{"compound": "OPdPuTe2", "space_group": "P4/nmm", "method": "DFT-r2SCAN", "electron occupation of the 4d subshell per palladium atom": 9.2, "occupied Pd 4d band center relative to the Fermi level [eV]": -3.20, "electron occupation of the 6d subshell per plutonium atom": 1.7, "occupied Pu 6d band center relative to the Fermi level [eV]": -4.64, "electron occupation of the 5f subshell per plutonium atom": 5.1, "occupied Pu 5f band center relative to the Fermi level [eV]": -1.50}
{"compound": "ordered Cs0.75Rb0.25Cl", "space_group": "Cmmm", "method": "r²SCAN+rVV10", "electron occupation of the 5p subshell per cesium atom": 6.0, "centre of gravity of the occupied Cs 5p states with respect to the top of the valence band [eV]": -5.84, "electron occupation of the 4p subshell per rubidium atom": 6.0, "centre of gravity of the occupied Rb 4p states with respect to the top of the valence band [eV]": -8.37, "electron occupation of the 3p subshell per chlorine atom": 5.8, "centre of gravity of the occupied Cl 3p states with respect to the top of the valence band [eV]": -0.34}
{"compound": "Ga2GeS", "space_group": "I-42d", "method": "DFT-r2SCAN", "electron occupation of the 4s subshell per gallium atom": 1.1, "centre of gravity of the occupied Ga 4s states with respect to the top of the valence band [eV]": -6.40, "electron occupation of the 4p subshell per gallium atom": 1.7, "electron occupation of the 4s subshell per germanium atom": 1.2, "centre of gravity of the occupied Ge 4s states with respect to the top of the valence band [eV]": -8.36, "electron occupation of the 4p subshell per germanium atom": 3.0}
{"compound": "MgSe8Sr3Y3", "space_group": "R-3m", "method": "r²SCAN+rVV10", "electron occupation of the 4d subshell per yttrium atom": 1.9, "electron occupation of the 4p subshell per selenium atom": 5.0, "occupied Se 4p band center relative to the Fermi level [eV]": -3.99}
{"compound": "Al2Pd9Ta", "space_group": "P4/mmm", "method": "DFT-r2SCAN", "electron occupation of the 5d subshell per tantalum atom": 3.6, "occupied Ta 5d band center relative to the Fermi level [eV]": -3.41, "electron occupation of the 4d subshell per palladium atom": 9.3, "occupied Pd 4d band center relative to the Fermi level [eV]": -3.03, "electron occupation of the 3p subshell per aluminum atom": 1.9, "occupied Al 3p band center relative to the Fermi level [eV]": -3.85}
{"compound": "Cr9O2S22Sr6", "space_group": "R-3", "method": "DFT-r2SCAN", "electron occupation of the 3d subshell per chromium atom": 4.5, "occupied Cr 3d band center relative to the Fermi level [eV]": -2.43, "electron occupation of the 2p subshell per oxygen atom": 4.9, "occupied O 2p band center relative to the Fermi level [eV]": -4.54, "electron occupation of the 3p subshell per sulfur atom": 4.7, "occupied S 3p band center relative to the Fermi level [eV]": -2.83}
{"compound": "ordered Ba0.5Ca0.5Rh2", "space_group": "F-43m", "method": "DFT-r2SCAN", "electron occupation of the 5p subshell per barium atom": 5.9, "occupied Ba 5p band center relative to the Fermi level [eV]": -12.68, "electron occupation of the 4d subshell per rhodium atom": 8.5, "occupied Rh 4d band center relative to the Fermi level [eV]": -1.97}
{"compound": "Al8La3Zn3", "space_group": "Immm", "method": "DFT-r2SCAN", "electron occupation of the 5d subshell per lanthanum atom": 2.6, "occupied La 5d band center relative to the Fermi level [eV]": -2.03, "electron occupation of the 4f subshell per lanthanum atom": 0.1, "occupied La 4f band center relative to the Fermi level [eV]": -1.72, "electron occupation of the 3d subshell per zinc atom": 9.9, "occupied Zn 3d band center relative to the Fermi level [eV]": -7.55}